Calculated properties

Sb vacancy in hexagonal antiperovskite Ba3SbN (space group P63/mmc) was studied in HSE06 (remark: further charges may be stable), where its E(+2/+1) - E_VBM equals 0.54 eV, its E_CBM - E(+2/+1) equals 0.89 eV, its E(+1/0) - E_VBM equals 1.43 eV and its E_CBM - E(+1/0) equals 0.00 eV.

Y3HfN4 (space group R-3m) was studied in r²SCAN, where its ΔHf equals -2.0 eV atom⁻¹.

K2LiSbSe2S2 (space group Fmm2) was studied in r2SCAN+rVV10, where its net spin moment equals 0.0 μB per atom.

Ni2RhPtSi2 (space group P4mm) was studied in r²SCAN, where its Vzz at the Ni nucleus equals 1.89 ×10²¹ V/m², its asymmetry parameter of the electric field gradient at Ni equals 0.55, its magnitude of CQ(Ni) equals 7.39 MHz, its highest nuclear quadrupole resonance frequency of nickel equals 3.88 MHz, its Vzz at the Rh nucleus equals -3.87 ×10²¹ V/m² and its asymmetry parameter of the electric field gradient at Rh equals 0.00.

Ca2Rh2B (space group C2/c) was studied in r²SCAN, where its plasma frequency equals 3.05 eV, its root mean square (RMS) electron velocity on the Fermi surface equals 4.68 ×10⁵ m/s, its ρ0λ product equals 26.2 ×10⁻¹⁶ Ω m², its ωp,min equals 2.44 eV, its ωp,max equals 3.89 eV and its ρλ product along the best axis equals 17.1 ×10⁻¹⁶ Ω m².

Cr_Ge in zinc-blende GeSi was studied in r2SCAN with HSE06 band edges, where its zero-phonon line energy E_ZPL for capture of a hole by the defect with charge -1 equals 0.68 eV, its Franck–Condon relaxation energy on hole trapping by the -1 charge state equals 0.18 eV, its ⟨ħω⟩ (h⁺ capture, initial q = -1) equals 26 meV, its lower bound to the Huang-Rhys S factor for hole capture at a centre in charge state -1 equals 6.9, its classical barrier ΔEb for non-radiative hole capture in the -1 charge state equals 0.35 eV and its luminescence band maximum for radiative capture of a hole by the defect with charge -1 equals 0.50 eV.

Sb2Se (space group P-3m1) was studied in r2SCAN+rVV10, where its G-modulus equals 22.4 GPa, its Young's modulus equals 55.8 GPa, its Poisson's coefficient ν equals 0.25, its calculated density equals 6.15 g/cm^3, its K equals 31.1 GPa and its universal anisotropy factor AU equals 2.8.

Within r²SCAN, SrMg2AuGe (space group I4mm) is found to have a density of states at the Fermi level of 0.36 per eV per atom.